{"compound": "ZrCuHg₂ intermetallic", "space_group": "F4̄3m", "method": "DFT (r2SCAN)", "unit cell volume (Z = 4) [Å³]": 299.8, "volume per atom [Å³]": 18.73}
{"compound": "In2Ga2Te3Se3", "space_group": "Cm", "method": "PET-OMat-S+D3(BJ) (machine-learned potential)", "unit cell volume [Å³]": 569.1, "number of formula units Z": 2, "volume per atom [Å³]": 28.46}
{"compound": "nickel palladium oxide NiPd₂O₃", "space_group": "Pmna", "method": "r2SCAN+U", "unit cell volume [Å³]": 288.5, "number of formula units Z": 4}
{"compound": "NbPo₂", "space_group": "C2/m", "method": "r2SCAN+rVV10", "unit cell volume (18 atoms) [Å³]": 522.0, "volume per atom [Å³]": 29.00}
{"compound": "palladium nickel silicide PdNiSi₂", "space_group": "Pmc2₁", "method": "PET-OMat-S (machine-learned potential)", "unit cell volume (Z = 2) [Å³]": 108.4}
{"compound": "indium tin telluride In₄SnTe₄", "space_group": "I4̄3m", "method": "r2SCAN+rVV10", "unit cell volume (54 atoms) [Å³]": 2071, "volume per atom [Å³]": 38.36}
{"compound": "Cu₂CdGeS₂Te₂", "space_group": "P1", "method": "PET-OMat-S (machine-learned potential)", "unit cell volume (16 atoms) [Å³]": 394.5}
{"compound": "Sr2GaOsO6", "space_group": "P4/mmm", "method": "DFT (r2SCAN)", "unit cell volume [Å³]": 120.2, "number of formula units Z": 1, "volume per atom [Å³]": 12.02}